BaBi2O4 (C2/m) by HSEsol -> volume of the unit cell 587.4 Å³, number of atoms in the cell 28
CdGe2SeTe2 (P3m1) by SCAN+rVV10 -> unit cell volume (Z = 1) 151.7 Å³, volume per atom 25.28 Å³
TaSiTe (P4/nmm) by DFT (PBEsol) -> conventional cell volume (6 atoms) 123.7 Å³
WSTe (Cm) by rVV10 -> unit cell volume 544.9 Å³, number of formula units Z 8, volume per atom 22.70 Å³
zhangpeishanite (barium chlorofluoride) by r2SCAN meta-GGA -> unit-cell volume (Z = 2) 140.5 Å³, volume per atom 23.41 Å³
Ca4CoNiO6 (C2/m) by DFT (PBEsol) -> unit cell volume 287.4 Å³, number of formula units Z 2
orthorhombic palladium disulfide by rev-vdW-DF2 -> cell volume 227.0 Å³, number of formula units Z 4
calcium magnesium fluoride (CaMgF4) (Cmc21) by r2SCAN meta-GGA -> conventional cell volume 295.9 Å³, number of formula units Z 4, volume per atom 12.33 Å³
zirconium molybdenum sulfide (ZrMoS2) (Pmm2) by MACE-MPA-0 (machine-learned potential) -> unit cell volume (Z = 1) 64.00 Å³
yttrium aluminum gallium nitride (YAlGaN3) (Imm2) by r2SCAN meta-GGA -> volume of the unit cell 131.5 Å³, number of atoms in the cell 12
rubidium thallium iodide (RbTl2I3) (I4/mmm) by r²SCAN+rVV10 -> cell volume V 529.4 Å³, number of atoms in the cell 12
Sc-Hf-Ti-Co compound Sc4HfTiCo6 (I4/mmm) by SevenNet-0 (machine-learned potential) -> cell volume 360.6 Å³, number of formula units Z 2
zirconium indium selenide (ZrInSe) (P4/nmm) by PET-OMat-S (machine-learned potential) -> unit cell volume 132.5 Å³, number of formula units Z 2
Ge2SbBiSe5 (P3m1) by DFT-LDA -> conventional cell volume (9 atoms) 216.3 Å³, volume per atom 24.04 Å³
MgCuO2 (P4mm) by rev-vdW-DF2 -> unit cell volume (12 atoms) 160.0 Å³
Zn8Se4Te3S (R3m) by HSE06 hybrid DFT -> cell volume (hexagonal axes) 1193 Å³, number of formula units Z 3